Formula; Symmetry; Case; Functional; Result
MgBe2Sc2Ti2O10; P21/c; temperature: 300; r²SCAN; κL,c(300 K) from DFT (r2SCAN) + phonon BTE 7.55 W m⁻¹ K⁻¹
C30H26I2N6Pd; P-1; -; r2SCAN+rVV10; "electric field gradient (EFG) Vzz at iodine nuclei 54.0 ×10²¹ V/m²; I-site field-gradient asymmetry parameter 0.12; I quadrupolar coupling constant CQ (absolute value) 898 MHz; highest-frequency I NQR line 269 MHz"